First-principles data

monoclinic H2 I3 La1 in C2/m, no. 12 by r²SCAN+rVV10 → mean Bader basin volume (La) 23.5 Å³, mean Bader basin volume (H) 10.8 Å³, mean Bader basin volume (I) 55.4 Å³
monoclinic C6H6N4O4 in Cc, no. 9 by r²SCAN+rVV10 → mean Bader basin volume (C) 9.2 Å³, mean Bader basin volume (H) 3.9 Å³, mean Bader basin volume (O) 14.8 Å³, mean Bader basin volume (N) 9.8 Å³
monoclinic Br1 In1 Pb1 Se2 in P2_1/m, no. 11 by r²SCAN+rVV10 → mean Bader basin volume (Pb) 29.6 Å³, mean Bader basin volume (In) 18.8 Å³, mean Bader basin volume (Se) 32.1 Å³, mean Bader basin volume (Br) 39.4 Å³
cubic Co1 Hf1 Mn1 Zr1 in F-43m, no. 216 by DFT (r2SCAN) → mean Bader basin volume (Hf) 14.5 Å³, mean Bader basin volume (Zr) 14.0 Å³, mean Bader basin volume (Mn) 17.5 Å³, mean Bader basin volume (Co) 17.4 Å³